Simulation summary

crystal  symmetry  method  ρλ product along the least favorable axis [×10⁻¹⁶ Ω m²]
Cu<sub>3</sub>Te<sub>2</sub>  P-42<sub>1</sub>m, tetragonal  r²SCAN  22.9
NbPtZn  P6<sub>3</sub>/mmc, hexagonal  r²SCAN  19.5